According to r2SCAN+rVV10, the Nb₃Pt(100) [Pm-3n]/Bi₂TeO₆(010) [Cmce] interface has a minimum atom–atom distance between film and substrate of 2.05 Å and an interface dipole of -1.66 eV.